Simulation summary

Formula  Space group  Case  Functional  Result
Ga5As4Sb  R3m  at 3 GPa  PBEsol  lowest zone-center optical phonon frequency (negative if imaginary) 35.55 cm⁻¹
monoclinic YScAg₄  C2/m  -  PET-OMat-S (machine-learned potential)  lowest zone-center optical phonon frequency (negative if imaginary) 71.83 cm⁻¹
monoclinic Pb₅CdS₆  C2/m  -  r2SCAN  lowest zone-center optical phonon frequency (negative if imaginary) 37.44 cm⁻¹
CaBi2HfO6  R3  -  PBEsol  lowest zone-center optical phonon frequency (negative if imaginary) 73.92 cm⁻¹; average high-frequency dielectric constant 5.648; zero-frequency electronic refractive index (directional average) 2.377; double refraction (ne − no) -0.070
trigonal Al₃Se₂S  P3m1  -  PET-OMat-S+D3(BJ) (machine-learned potential)  lowest zone-center optical phonon frequency (negative if imaginary) 18.09 cm⁻¹
trigonal HfS₂  P-3m1  in the HfSe₂ lattice  optB88-vdW  lowest zone-center optical phonon frequency (negative if imaginary) 125.3 cm⁻¹
rhombohedral Ba₃Sn₂GeF₁₈  R32  -  PET-MAD-S 1.6 (machine-learned potential)  lowest zone-center optical phonon frequency (negative if imaginary) -53.82 cm⁻¹
tetragonal Sr₂PtH₄  I4/mmm  -  r2SCAN  lowest zone-center optical phonon frequency (negative if imaginary) 83.53 cm⁻¹; average high-frequency dielectric constant 7.758; zero-frequency electronic refractive index (directional average) 2.785
NaAgTiF6  P312  -  BEEF-vdW  lowest zone-center optical phonon frequency (negative if imaginary) -35.21 cm⁻¹
tetragonal Na₂KPS₄  I-42m  in the Na₂TlPS₄ lattice  SG4  lowest zone-center optical phonon frequency (negative if imaginary) 58.14 cm⁻¹; average high-frequency dielectric constant 3.701; zero-frequency electronic refractive index (directional average) 1.924; double refraction (ne − no) -0.003
rhombohedral MgLa₂HfO₆  R-3  -  PBEsol  lowest zone-center optical phonon frequency (negative if imaginary) -61.52 cm⁻¹; average high-frequency dielectric constant 4.750; zero-frequency electronic refractive index (directional average) 2.179; double refraction (ne − no) -0.102
cubic Mg₂LaAg  F-43m  -  HSE06  lowest zone-center optical phonon frequency (negative if imaginary) 88.59 cm⁻¹
GeSiO4  C2221  -  PBEsol  lowest zone-center optical phonon frequency (negative if imaginary) 58.96 cm⁻¹
hexagonal CrP₂  P-6m2  -  SevenNet-l3i5 (machine-learned potential)  lowest zone-center optical phonon frequency (negative if imaginary) 251.8 cm⁻¹
rhombohedral ScRhH₆  R-3m  -  PET-OMat-S (machine-learned potential)  lowest zone-center optical phonon frequency (negative if imaginary) -132.1 cm⁻¹
tetragonal ordered Cd₀.₈Hg₀.₂S₀.₈Te₀.₂  I-4m2  -  PBEsol  lowest zone-center optical phonon frequency (negative if imaginary) 29.06 cm⁻¹; mean phonon thermal conductivity κph at a temperature of 300 K 2.540 W/m-K; κ_lat ⊥ c at room temperature 2.965 W/m-K; lattice thermal conductivity (κxx + κyy + κzz)/3 at room temperature with one isotope per element 2.572 W/m-K
tetragonal Mg₂Rh₄ZnSi  P4/mmm  -  MACE-MPA-0 (machine-learned potential)  lowest zone-center optical phonon frequency (negative if imaginary) 118.1 cm⁻¹
Ti5Si  Cmmm  -  r2SCAN  lowest zone-center optical phonon frequency (negative if imaginary) 138.9 cm⁻¹
orthorhombic V₅Ge  Cmmm  under 5 GPa pressure  MACE-MPA-0 (machine-learned potential)  lowest zone-center optical phonon frequency (negative if imaginary) 125.7 cm⁻¹
Mo2Si3C5  R3m  -0.5% uniaxial strain along [0001]  PBEsol  lowest zone-center optical phonon frequency (negative if imaginary) 70.17 cm⁻¹
ZnSiAs2  R3m  +2% biaxial strain in the (11-20) plane  PET-MAD-S 1.6 (machine-learned potential)  lowest zone-center optical phonon frequency (negative if imaginary) 66.65 cm⁻¹
monoclinic Cu₂CdGeSe₃Te  Cm  ε_[010] = -0.5%, uniaxial  PBEsol  lowest zone-center optical phonon frequency (negative if imaginary) 43.22 cm⁻¹
rhombohedral ordered AlP₀.₆Sb₀.₄  R3m  (10-10) in-plane biaxial strain of -3%  PET-OMat-S (machine-learned potential)  lowest zone-center optical phonon frequency (negative if imaginary) 31.51 cm⁻¹
orthorhombic TaNb₂Cu₆In₃  Cmmm  -  PET-OMAD-S (machine-learned potential)  lowest zone-center optical phonon frequency (negative if imaginary) 62.36 cm⁻¹